First-principles data

[HSE06@PBE] 2H-silicon carbide (P63mc, No. 186), -2.25% (10-10) biaxial strain: theoretical E_gap = 3.1 eV; vs measured: unstrained SiC (2H, P63mc): band gap 3.2 eV